Na3As (space group P6_3cm, no. 185) was studied in HSEsol, where its calculated band gap equals 0.72 eV.
HfMoB2 (space group Amm2) was studied in r2SCAN, where its density equals 10.78 g/cm³, its energy above competing phases equals 43 meV/atom, its cohesive energy equals 6.86 eV/atom and its states at Fermi level equals 0.12 per eV per atom.
Experimentally, ReB2 (P63/mmc) at ambient pressure has a density of 12.7 g/cm³. Experimentally, ReB2 (hexagonal, P63/mmc) at ambient pressure has a = 2.9, c = 7.478 Å (powder). Within PBEsol, hexagonal ReB2 (at 12 GPa) is found to have a lattice constant a of 2.857 Å, a lattice constant c of 7.392 Å, a density of 13.21 g/cm³, a mean distance to the nearest neighbour of 1.932 Å, a shortest distance from Re to its first shell of neighbours of 2.204 Å and a longest distance from Re to its first shell of neighbours of 2.224 Å.
B1 LiH (at 20 GPa) was studied in HSE06, where its calculated band gap equals 3.76 eV.
Within HSE06, Cu2CsI3 (space group Cmcm, no. 63) is found to have a calculated band gap of 3.24 eV.
LiMg2AlO4 (space group I4/mmm) was studied in r2SCAN, where its density equals 3.54 g/cm³ and its cohesive energy equals 5.42 eV/atom.
Within r2SCAN+U, Ga2Ni7O10 (space group P-3m1, no. 164) is found to have a formation energy of -1.44 eV/atom.
Within LDA, the (0 0 1) surface of rocksalt LiCl (12.8 Å film) is found to have a surface ionization energy of 7.46 eV.